First-principles data

Within PBEsol+DMFT, the (100) surface of DyNiSb2 (P4/nmm) (4.3 Å film) is found to have an electronic specific-heat coefficient γ of 6.528 mJ/(mol K²).
Within PBEsol+DMFT, MnGaB (Cmmm) is found to have an electronic specific-heat coefficient γ of 7.041 mJ/(mol K²).
Within PBEsol+DMFT, intermetallic HfCo2Ga (P4/mmm, No. 123) is found to have an electronic specific-heat coefficient γ of 10.624 mJ/(mol K²).
Within PBEsol+DMFT, a film with its surfaces parallel to the (100) planes of intermetallic V3Ga2 (around 10 angstroms thick, outermost gallium swapped out for indium) is found to have an electronic specific-heat coefficient γ of 14.270 mJ/(mol K²).
intermetallic TiMoPt4Ag2 (P-4m2, No. 115) (keeping the TiMoCo4Ag2 lattice) was studied in PBEsol+DMFT, where its electronic specific-heat coefficient γ equals 29.936 mJ/(mol K²).
Within PBEsol+DMFT, intermetallic RhPd3 (Pmmn, No. 59) (keeping the RhNi3 lattice) is found to have an electronic specific-heat coefficient γ of 20.304 mJ/(mol K²).
intermetallic Ti3Al2 (C2/m, No. 12) was studied in PBEsol+DMFT, where its electronic specific-heat coefficient γ equals 17.475 mJ/(mol K²).
Within PBEsol+DMFT, SrRhIrGe2 (I-4m2) is found to have an electronic specific-heat coefficient γ of 3.150 mJ/(mol K²).
calcium ruthenium platinum silicide (CaRuPtSi2) (I-4m2, No. 119) was studied in PBEsol+DMFT, where its electronic specific-heat coefficient γ equals 3.625 mJ/(mol K²).
titanium gallium silicide (TiGaSi) (Cmcm, No. 63) (-0.8% axial strain in the [010] direction) was studied in PBEsol+DMFT, where its electronic specific-heat coefficient γ equals 4.215 mJ/(mol K²).
The (010) face of titanium nickel phosphide (Ti4Ni2P3) (Amm2, No. 38) (film 5.4 angstroms in thickness) was studied in PBEsol+DMFT, where its electronic specific-heat coefficient γ equals 38.151 mJ/(mol K²).
Ti5TaAl2C4 (P-3m1) was studied in PBEsol+DMFT, where its electronic specific-heat coefficient γ equals 11.36 mJ/(mol K²).